Calculated properties

Compound  Symmetry  Functional  Result
C14H18F4I2N2S2  P-1  r2SCAN+rVV10 shifted to the HSE06 gap  refractive index at 589 nm in a direction 42° from the a axis 1.68; real part of the refractive index at 589 nm with the electric field 43° off the b axis 1.80; refractive index n for 589 nm light polarised at 48° to the c axis 2.05
KGeNbO5  C2/c  r2SCAN shifted to the HSE06 gap  n(589 nm) for E ⊥ bc 1.95; refractive index at 589 nm for light polarized along b 1.98; n (E ∥ c, λ = 589 nm) 2.10